{"formula": "ZrNbAl4", "sg": "F-43m", "xc": "optB86b-vdW", "lowest optical phonon frequency at Γ (imaginary shown as negative) [cm^-1]": 140.8}
{"formula": "orthorhombic CuLiZr4", "sg": "Cmmm", "xc": "PET-OMat-S (machine-learned potential)", "lowest optical phonon frequency at Γ (imaginary shown as negative) [cm^-1]": 95.59}
{"formula": "trigonal TaZrSeTe3", "sg": "P3m1", "xc": "rVV10", "lowest optical phonon frequency at Γ (imaginary shown as negative) [cm^-1]": 23.78}
{"formula": "cubic Ca2Sn", "sg": "Fm-3m", "xc": "DFT (r2SCAN)", "lowest optical phonon frequency at Γ (imaginary shown as negative) [cm^-1]": 148.2, "orientation-averaged phonon thermal conductivity at room temperature [W/m-K]": 6.214, "isotropic average of the lattice thermal conductivity tensor at room temperature in the absence of isotopic disorder [W/m-K]": 6.409}
{"formula": "rhombohedral GaTa2C", "sg": "R-3m", "xc": "PET-MAD-S 1.6 (machine-learned potential)", "lowest optical phonon frequency at Γ (imaginary shown as negative) [cm^-1]": 97.20}
{"formula": "Ba3MgO", "sg": "Pm-3m", "xc": "hybrid DFT (HSE06)", "lowest optical phonon frequency at Γ (imaginary shown as negative) [cm^-1]": 20.33}
{"formula": "orthorhombic AlTaZr", "sg": "Imma", "xc": "hybrid DFT (HSE06)", "lowest optical phonon frequency at Γ (imaginary shown as negative) [cm^-1]": 72.41}
{"formula": "ScRhAg2", "sg": "I4/mmm", "xc": "PET-OMat-S (machine-learned potential)", "lowest optical phonon frequency at Γ (imaginary shown as negative) [cm^-1]": 100.7}
{"formula": "Ti3Fe2Zn", "sg": "P4/mmm", "case": "at 7.5 GPa", "xc": "DFT (r2SCAN)", "lowest optical phonon frequency at Γ (imaginary shown as negative) [cm^-1]": 109.7}
{"formula": "Ag5In", "sg": "R32", "xc": "DFT (PBEsol)", "lowest optical phonon frequency at Γ (imaginary shown as negative) [cm^-1]": 67.46, "phonon resistivity ρph perpendicular to c at room temperature [uOhm cm]": 4.988, "c-axis electron-phonon resistivity at room temperature [uOhm cm]": 4.206, "electron-phonon interaction constant lambda": 0.210, "electron mean free path (EMFP) at room temperature [nm]": 25.53}
{"formula": "monoclinic InCd2AgSe4", "sg": "Cm", "xc": "DFT (PBEsol)", "lowest optical phonon frequency at Γ (imaginary shown as negative) [cm^-1]": 23.45}
{"formula": "MgZr4In5", "sg": "P4/mmm", "xc": "DFT (PBEsol)", "lowest optical phonon frequency at Γ (imaginary shown as negative) [cm^-1]": 25.60}
{"formula": "wurtzite CdO", "case": "ε_[1-100] = +2%, uniaxial", "xc": "MACE-MPA-0 (machine-learned potential)", "lowest optical phonon frequency at Γ (imaginary shown as negative) [cm^-1]": 56.58}
{"formula": "rhombohedral HfZnSc2O6", "sg": "R3", "xc": "DFT (PBEsol)", "lowest optical phonon frequency at Γ (imaginary shown as negative) [cm^-1]": 110.6, "average ε∞": 4.758, "n∞ (orientational average)": 2.181, "double refraction (ne − no)": -0.078}
{"formula": "orthorhombic Ir2Sc3YMg4", "sg": "Amm2", "case": "ε_biax = -2.25% in the (010) plane, all other strains zero", "xc": "DFT (r2SCAN)", "lowest optical phonon frequency at Γ (imaginary shown as negative) [cm^-1]": 96.89}
{"formula": "AlNbO4", "sg": "Cmmm", "case": "+3% uniaxial strain along [100]", "xc": "DFT (PBEsol)", "lowest optical phonon frequency at Γ (imaginary shown as negative) [cm^-1]": 91.52}
{"formula": "tetragonal Ni2LuSi2", "sg": "I4/mmm", "case": "ε_[100] = +2%, uniaxial", "xc": "DFT (PBEsol)", "lowest optical phonon frequency at Γ (imaginary shown as negative) [cm^-1]": 134.6}
{"formula": "c-BN", "case": "ε_[001] = +1.2%, uniaxial", "xc": "DFT (r2SCAN)", "lowest optical phonon frequency at Γ (imaginary shown as negative) [cm^-1]": 1027}
{"formula": "VB3", "sg": "C2/m", "xc": "DFT (PBEsol)", "lowest optical phonon frequency at Γ (imaginary shown as negative) [cm^-1]": 332.5, "electron-phonon interaction constant lambda": 0.192, "electron mean free path (EMFP) at room temperature [nm]": 18.71}
{"formula": "orthorhombic Si2CN4", "sg": "Aea2", "case": "+1% (001) biaxial strain", "xc": "DFT (PBEsol)", "lowest optical phonon frequency at Γ (imaginary shown as negative) [cm^-1]": 114.4, "average ε∞": 3.580, "n∞ (orientational average)": 1.892}
{"formula": "tetragonal Al4NSb3", "sg": "I-42m", "case": "ε_[110] = +1.5%, uniaxial", "xc": "DFT (PBEsol)", "lowest optical phonon frequency at Γ (imaginary shown as negative) [cm^-1]": 75.85}
{"formula": "trigonal Ti2ZrSe6", "sg": "P-3m1", "case": "ε_[1-100] = -1.2%, uniaxial", "xc": "rVV10", "lowest optical phonon frequency at Γ (imaginary shown as negative) [cm^-1]": 23.58}
{"formula": "trigonal Mo2Ta2CN", "sg": "P-3m1", "xc": "DFT (PBEsol)", "lowest optical phonon frequency at Γ (imaginary shown as negative) [cm^-1]": 68.82}
{"formula": "WCu3Ni4", "sg": "I4/mmm", "xc": "EAM (force field)", "lowest optical phonon frequency at Γ (imaginary shown as negative) [cm^-1]": 131.8}
{"formula": "Ga3BNSb3", "sg": "Cm", "xc": "MACE-MPA-0 (machine-learned potential)", "remark": "doubtful: it relaxed to a cell whose proportions differ from the given one's by over 8%", "lowest optical phonon frequency at Γ (imaginary shown as negative) [cm^-1]": 46.23}
{"formula": "CsRbInGaO4", "sg": "I-4", "case": "at 6 GPa", "xc": "DFT (PBEsol)", "lowest optical phonon frequency at Γ (imaginary shown as negative) [cm^-1]": 83.44, "average ε∞": 3.782, "n∞ (orientational average)": 1.945, "double refraction (ne − no)": -0.060}
{"formula": "trigonal GeBi4Te7", "sg": "P-3m1", "case": "-3% (0001) biaxial strain", "xc": "r2SCAN+rVV10", "lowest optical phonon frequency at Γ (imaginary shown as negative) [cm^-1]": 12.91}
{"formula": "Zn3Cu", "sg": "Pmmm", "xc": "DFT (PBEsol)", "lowest optical phonon frequency at Γ (imaginary shown as negative) [cm^-1]": 105.7, "electron-phonon interaction constant lambda": 0.392, "electron mean free path (EMFP) at room temperature [nm]": 17.24}
{"formula": "trigonal Ga2Al2AsBi3", "sg": "P3m1", "case": "fixed Ga2Al2AsSb3 cell", "xc": "PET-OMat-S (machine-learned potential)", "lowest optical phonon frequency at Γ (imaginary shown as negative) [cm^-1]": 21.13}
{"formula": "rhombohedral AlV2C", "sg": "R-3m", "xc": "hybrid DFT (HSE06)", "lowest optical phonon frequency at Γ (imaginary shown as negative) [cm^-1]": 179.7}
{"formula": "tetragonal PdPtSi4", "sg": "P4/mmm", "case": "under 15 GPa", "xc": "hybrid DFT (HSE06)", "lowest optical phonon frequency at Γ (imaginary shown as negative) [cm^-1]": 84.59}
{"formula": "LaZn2Al2", "sg": "P4/mmm", "case": "on the lattice of SrZn2Al2", "xc": "optPBE-vdW", "lowest optical phonon frequency at Γ (imaginary shown as negative) [cm^-1]": 99.08}